First-principles data

Formula  Space group  Method  Remark  Result
crystalline RuTi deposited on amorphous hafnium silicate  -  r²SCAN with HSE06 band edges  a learned potential made the glass; doubtful  p-type SBH 4.53 eV
Hf3Pb2B4  P-6m2  r²SCAN  -  calculated band gap E_g 0.0 eV
Cl2Mn2O  Fddd, No. 70  HSE06  -  largest absolute integrated magnetization in any Mn atomic sphere 4.10 Bohr magnetons
Hf2CN  R-3m  r²SCAN  -  hyperbolic bandwidth 0.00 eV; absorptive part ε_2 of the interband dielectric function averaged from 800 to 2500 nm 2.4